- TeO$_3$ (Fd$\bar{3}$m, No. 227): DD-r²SCANH with spin-orbit coupling minimum direct energy gap less the fundamental gap with the dielectric-dependent hybrid DD-r²SCANH 0.36 eV
- BaWTeO$_5$F$_2$ (P2$_1$/c, No. 14): DD-r²SCANH with spin-orbit coupling minimum direct energy gap less the fundamental gap with the dielectric-dependent hybrid DD-r²SCANH 0.00 eV